Computed values

When LaTa3O9 (Pnma) is calculated with DFT (PBEsol), the unit cell volume (Z = 4) is 628.1 Å³ and the volume per atom is 12.08 Å³.
We ran rVV10 on monoclinic W4Te3S5 (Pm) and found that its unit cell volume is 265.5 Å³ and its number of atoms in the cell is 12.
When orthorhombic Cu2NiCo2 (Immm) is calculated with MACE-MPA-0 (machine-learned potential), the unit cell volume is 113.4 Å³ and the number of atoms in the cell is 10.
We ran DFT (PBEsol) on orthorhombic Pt8TaHf3 (Immm) and found that its unit cell volume (Z = 2) is 398.8 Å³ and its volume per atom is 16.62 Å³.
We ran SevenNet-l3i5 (machine-learned potential) on tetragonal ZnMg3O4 (P4/mmm) and found that its unit cell volume is 78.34 Å³ and its number of formula units Z is 1.
When orthorhombic AgCsSiTe3 (Cmme) is calculated with r2SCAN+rVV10, the unit cell volume is 1785 Å³ and the number of atoms in the cell is 48.
When monoclinic HgPb3SnSe5 (Cm) is calculated with r2SCAN meta-GGA (remark: doubtful: the cells may differ in a second way, such as a distortion that only some of them made, so their differences needn't come from the stated change), the unit cell volume is 564.9 Å³ and the number of atoms in the cell is 20.
We ran r2SCAN meta-GGA on monoclinic CaN (C2/m) and found that its unit cell volume (Z = 8) is 280.6 Å³.